Simulation summary

| crystal | space group | method | remark | result |
|---|---|---|---|---|
| GaZrPd<sub>2</sub> | Fm-3m, #225 | r2SCAN+D3 | - | unit cell volume 259.2 Å³; number of atoms in the cell 16 |
| La2ScInO6 | Fm-3m | DFT (r2SCAN) | - | unit cell volume 550.3 Å³; number of atoms in the cell 40 |
| Sr2Zn3Al | P-6m2 | HISS | - | unit-cell volume 159.2 Å³; number of formula units Z 1 |
| In<sub>2</sub>NiY | Cmcm, #63 | HISS | - | volume of the conventional unit cell (16 atoms) 326.6 Å³ |
| SnPbSe<sub>2</sub> | Pmc2<sub>1</sub>, #26 | r2SCAN+rVV10 | - | volume of the conventional unit cell 222.8 Å³; number of formula units Z 2 |
| HgTe | P3221 | DFT (LDA) | doubtful: it relaxed to a cell whose proportions differ from the given one's by over 8% | volume of the unit cell (6 atoms) 157.2 Å³ |
| NaMoW2Se3 | P21/m | DFT (r2SCAN) | - | cell volume V 301.8 Å³; number of formula units Z 2 |
| strontium yttrium copper telluride SrYCuTe3 | Cmcm | r2SCAN+rVV10 | - | cell volume V 705.1 Å³; number of formula units Z 4 |
| Ni<sub>3</sub>Mg<sub>2</sub>Si Laves phase | - | PET-OMat-S (machine-learned potential) | - | conventional cell volume (hexagonal axes, Z = 3) 238.4 Å³ |
| AlAuAg<sub>14</sub> | Amm2, #38 | DFT (r2SCAN) | - | unit cell volume (32 atoms) 548.5 Å³ |
| SiGe | Pnnm, #58 | DFT (r2SCAN) | - | volume of the unit cell 170.4 Å³; number of formula units Z 4; volume per atom 21.30 Å³ |
| Sc10Ge3Sb3 | P-62m | r2SCAN+rVV10 | - | unit cell volume (16 atoms) 340.6 Å³ |
| Al<sub>5</sub>Cu<sub>2</sub>Ni<sub>2</sub>Rh | P4mm, #99 | DFT-PBEsol | - | unit cell volume 124.7 Å³; number of formula units Z 1; volume per atom 12.47 Å³ |
| AsNO | I2<sub>1</sub>2<sub>1</sub>2<sub>1</sub>, #24 | DFT-PBEsol | - | conventional cell volume 180.9 Å³; number of formula units Z 4; volume per atom 15.08 Å³ |
| TiSiC<sub>2</sub> | P3m1, #156 | DFT-PBEsol | - | unit cell volume 92.82 Å³; number of formula units Z 2 |
| MgCa<sub>3</sub>O<sub>4</sub> | Cmmm, #65 | BEEF-vdW | - | volume of the conventional unit cell (Z = 2) 211.5 Å³; volume per atom 13.22 Å³ |
| Y2RuNiZn | Imm2 | hybrid DFT (HSE06) | - | unit cell volume 191.5 Å³; number of formula units Z 2; volume per atom 19.15 Å³ |
| CaTeF<sub>6</sub> | Fm-3m, #225 | DFT (r2SCAN) | - | cell volume 649.6 Å³; number of formula units Z 4; volume per atom 20.30 Å³ |
| CrV<sub>5</sub> | P4/mmm, #123 | r2SCAN+rVV10 | - | cell volume V 76.79 Å³; number of formula units Z 1; volume per atom 12.80 Å³ |
| B<sub>5</sub>PAs<sub>2</sub>Sb<sub>2</sub> | Imm2, #44 | DFT-PBEsol | - | unit cell volume (20 atoms) 294.6 Å³; volume per atom 14.73 Å³ |
| ZnYPO | R-3m, #166 | DFT (r2SCAN) | - | unit cell volume (hexagonal axes, Z = 6) 394.1 Å³ |
| YKS<sub>2</sub> | R-3m, #166 | r2SCAN+rVV10 | - | unit cell volume (hexagonal axes, Z = 3) 305.9 Å³; volume per atom 25.49 Å³ |
| Rb2SnH5F | I4mm | AM05 | - | unit-cell volume (Z = 2) 323.3 Å³ |
| Al<sub>2</sub>CuNi<sub>3</sub> | P-6m2, #187 | DFT-PBE | - | unit cell volume 71.80 Å³; number of atoms in the cell 6 |
| Mo3SnTe8 | Pmm2 | rev-vdW-DF2 | - | conventional cell volume 326.0 Å³; number of atoms in the cell 12 |
| Y<sub>3</sub>KS<sub>3</sub>TeSe | P-6, #174 | DFT-PBEsol | - | volume of the conventional unit cell 352.5 Å³; number of formula units Z 1 |
| Ag<sub>5</sub>Sc | C2/m, #12 | DFT-PBEsol | - | unit cell volume 207.0 Å³; number of atoms in the cell 12; volume per atom 17.25 Å³ |
| Al<sub>4</sub>Ba | I4/mmm, #139 | DFT-PBEsol | - | volume of the unit cell (Z = 2) 230.3 Å³; volume per atom 23.03 Å³ |
| Sb4PO4Cl | C2/m | MACE-MPA-0 (machine-learned potential) | - | volume of the unit cell (Z = 2) 379.9 Å³ |
| Zr<sub>2</sub>N<sub>2</sub>ICl | R3m, #160 | r2SCAN+rVV10 | - | cell volume V (hexagonal axes, 18 atoms) 344.9 Å³ |
| GeSi<sub>3</sub> | R-3m, #166 | r2SCAN+rVV10 | - | volume of the unit cell (hexagonal axes) 493.9 Å³; number of formula units Z 6; volume per atom 20.58 Å³ |
| NH6AsO4 | I-42d | DFT-PBEsol | - | unit cell volume (Z = 4) 457.4 Å³ |